{"compound": "PuZnPO", "space_group": "R-3m", "method": "DFT (r2SCAN)", "mean Bader charge (Pu) [e]": 1.94, "mean Bader charge (Zn) [e]": 0.64, "mean Bader charge (P) [e]": -1.24, "mean Bader charge (O) [e]": -1.34}
{"compound": "Sc2CuIn", "space_group": "P4/mmm", "system": "in the Sc2AuIn lattice", "method": "DFT (r2SCAN)", "resistivity times mean free path, ρλ (in the basal plane) [10⁻¹⁶ Ω m²]": 12.82, "resistivity times mean free path, ρλ (along c) [10⁻¹⁶ Ω m²]": 16.59}